| crystal | space group | theory | result |
|---|---|---|---|
| K2AgVSe4 | Fddd | r2SCAN+rVV10 | net magnetic moment μ 0.00 μB/atom |
| In5Cs9Si7O26 | R3 | r2SCANh | calculated band-gap energy 1.74 eV |